Compound	Space group	System	Theory	Remark	Result
erbium disilicate	P2$_{1}$/c	600 K	r²SCAN	-	lattice heat conductivity 3.1 W m-1 K-1; isotopically pure lattice thermal conductivity 3.1 W m-1 K-1; κ$_{ph}$ with boundary scattering for 100 nm grains 2.4 W m-1 K-1; lattice thermal diffusivity 1.1 mm²/s; constant-volume heat capacity 2.91 MJ/(m³ K); heat-capacity-weighted anharmonic phonon linewidth as a percentage of frequency 4.0
InGaWO$_{6}$	P-31c	300 K	r²SCAN	-	a-axis lattice thermal conductivity 6.7 W m-1 K-1; κ$_{ph}$ ∥ b 6.7 W m-1 K-1; LTC along the c-axis 6.0 W m-1 K-1
NdCrOSe$_{2}$	C2/m	300 K	r²SCAN	-	lattice heat conductivity 6.5 W m-1 K-1; isotopically pure lattice thermal conductivity 6.9 W m-1 K-1; κ$_{ph}$ with boundary scattering for 100 nm grains 4.6 W m-1 K-1; lattice thermal diffusivity 3.2 mm²/s; constant-volume heat capacity 2.01 MJ/(m³ K); heat-capacity-weighted anharmonic phonon linewidth as a percentage of frequency 0.84
Sr4AlRuO8	Cmmm	at 300 K	r²SCAN	-	a-axis lattice thermal conductivity 7.3 W m-1 K-1; κ$_{ph}$ ∥ b 6.4 W m-1 K-1; LTC along the c-axis 7.2 W m-1 K-1
Y$_{2}$MoO$_{5}$	Pnma	300 K	r2SCAN+U	-	lattice heat conductivity 8.3 W m-1 K-1; isotopically pure lattice thermal conductivity 8.3 W m-1 K-1; κ$_{ph}$ with boundary scattering for 100 nm grains 5.3 W m-1 K-1; lattice thermal diffusivity 2.9 mm²/s; constant-volume heat capacity 2.84 MJ/(m³ K); heat-capacity-weighted anharmonic phonon linewidth as a percentage of frequency 1.6
Tl$_{2}$PdCl$_{4}$	P4/mmm	300 K	r2SCAN+rVV10	-	lattice heat conductivity 0.56 W m-1 K-1; isotopically pure lattice thermal conductivity 0.56 W m-1 K-1; κ$_{ph}$ with boundary scattering for 100 nm grains 0.46 W m-1 K-1; lattice thermal diffusivity 0.42 mm²/s; constant-volume heat capacity 1.33 MJ/(m³ K); heat-capacity-weighted anharmonic phonon linewidth as a percentage of frequency 6.9
Mg$_{2}$HgZn$_{2}$Se$_{5}$	I-4m2	300 K	r2SCAN+rVV10	-	a-axis lattice thermal conductivity 3.0 W m-1 K-1; κ$_{ph}$ ∥ b 3.0 W m-1 K-1; LTC along the c-axis 1.0 W m-1 K-1
Sr$_{6}$(BP$_{4}$O$_{16}$)(PO$_{4}$)	I-4c2	300 K	r²SCAN	-	a-axis lattice thermal conductivity 0.80 W m-1 K-1; κ$_{ph}$ ∥ b 0.80 W m-1 K-1; LTC along the c-axis 0.69 W m-1 K-1
hP12-tungsten diboride	-	600 K	r²SCAN	metallic, and in good metals electrons carry most of the heat; by r2SCAN, their part is 64 W/(m K) at 300 K; the lattice part leaves out scattering by electrons, so may be too high	a-axis lattice thermal conductivity 31 W m-1 K-1; κ$_{ph}$ ∥ b 31 W m-1 K-1; LTC along the c-axis 19 W m-1 K-1
NiInCr4S8	F-43m	at 600 K	r²SCAN	-	lattice heat conductivity 5.1 W m-1 K-1; isotopically pure lattice thermal conductivity 5.1 W m-1 K-1; κ$_{ph}$ with boundary scattering for 100 nm grains 3.3 W m-1 K-1; lattice thermal diffusivity 2.3 mm²/s; constant-volume heat capacity 2.22 MJ/(m³ K); heat-capacity-weighted anharmonic phonon linewidth as a percentage of frequency 1.7
tau-MnAl	P4/mmm	at 600 K	r²SCAN	metallic, and in good metals electrons carry most of the heat; by PBEsol, their part is 52 W/(m K) at 300 K; the lattice part leaves out scattering by electrons, so may be too high	lattice heat conductivity 12 W m-1 K-1; isotopically pure lattice thermal conductivity 12 W m-1 K-1; κ$_{ph}$ with boundary scattering for 100 nm grains 10 W m-1 K-1; lattice thermal diffusivity 4.2 mm²/s; constant-volume heat capacity 2.90 MJ/(m³ K); heat-capacity-weighted anharmonic phonon linewidth as a percentage of frequency 1.4
SrSnS$_{3}$	Cmcm	300 K	r²SCAN	-	a-axis lattice thermal conductivity 5.2 W m-1 K-1; κ$_{ph}$ ∥ b 2.5 W m-1 K-1; LTC along the c-axis 3.8 W m-1 K-1
α-bismuth tetratitanate	-	300 K	r²SCAN	-	lattice heat conductivity 2.6 W m-1 K-1; isotopically pure lattice thermal conductivity 2.6 W m-1 K-1; κ$_{ph}$ with boundary scattering for 100 nm grains 2.3 W m-1 K-1; lattice thermal diffusivity 1.0 mm²/s; constant-volume heat capacity 2.60 MJ/(m³ K); heat-capacity-weighted anharmonic phonon linewidth as a percentage of frequency 4.1
Li$_{2}$ZnW$_{2}$O$_{8}$	P-1	600 K	r²SCAN	-	a-axis lattice thermal conductivity 2.0 W m-1 K-1; κ$_{ph}$ ∥ b 1.7 W m-1 K-1; LTC along the c-axis 1.8 W m-1 K-1
ordered Mg$_{0.75}$Hg$_{0.25}$O	Pmn2$_{1}$	300 K	r²SCAN	-	a-axis lattice thermal conductivity 11 W m-1 K-1; κ$_{ph}$ ∥ b 8.7 W m-1 K-1; LTC along the c-axis 14 W m-1 K-1
CuMg2InS4	I-42m	at 300 K	r²SCAN	-	a-axis lattice thermal conductivity 8.9 W m-1 K-1; κ$_{ph}$ ∥ b 8.9 W m-1 K-1; LTC along the c-axis 6.8 W m-1 K-1